crystal  space group  functional  result
C₁₃H₁₈BrClO₃  P2₁  r²SCAN+rVV10  volume of the conventional unit cell 668.9 Å³; number of atoms in the cell 72
AgNiTe  P4/nmm  r2SCAN  volume of the conventional unit cell 111.8 Å³; number of atoms in the cell 6; volume per atom 18.64 Å³
AsB₈N₄P₃  R3m  GFN1-xTB (tight binding)  volume of the conventional unit cell (hexagonal axes) 440.8 Å³; number of atoms in the cell 48
Cd₃HgS₃Te  P3m1  PET-OMAD-S (machine-learned potential)  volume of the conventional unit cell 216.5 Å³; number of formula units Z 1
AsBrInTl  Fmmm  PET-MAD-S 1.6 (machine-learned potential)  volume of the conventional unit cell 950.2 Å³; number of formula units Z 8
C₁₂H₄F₄Cl₂O₂  P-1  r²SCAN+D3(BJ)  volume of the conventional unit cell 296.4 Å³; number of atoms in the cell 24
NiO₄PbRb₂  P2/m  r2SCAN  volume of the conventional unit cell (8 atoms) 120.0 Å³
MoO₆W  P42₁2  PET-MAD-S 1.6 (machine-learned potential)  volume of the conventional unit cell 218.5 Å³; number of atoms in the cell 16
AsBa₃Br₂Cl  P4/mmm  LDA  volume of the conventional unit cell 261.5 Å³; number of formula units Z 1
CrNi₂O₆Sb  R3  r²SCAN+U  volume of the conventional unit cell (hexagonal axes) 313.2 Å³; number of formula units Z 3
Al₂Ni₂O₇  C2/m  r2SCAN  volume of the conventional unit cell (Z = 4) 485.3 Å³
KLiTe  P4/nmm  PBEsol  volume of the conventional unit cell 174.3 Å³; number of atoms in the cell 6; volume per atom 29.05 Å³
MgO₇Sb₂Zn  C2  LDA  volume of the conventional unit cell (Z = 2) 294.2 Å³; volume per atom 13.37 Å³
Al₃As₂GaP₂  Amm2  LC-ωPBE  volume of the conventional unit cell 334.8 Å³; number of atoms in the cell 16; volume per atom 20.93 Å³
Ba₂O₆SnTa  P4/mmm  r2SCAN  volume of the conventional unit cell 145.2 Å³; number of atoms in the cell 10; volume per atom 14.52 Å³
CrNiSi₂  P4/mmm  r2SCAN  volume of the conventional unit cell (4 atoms) 45.68 Å³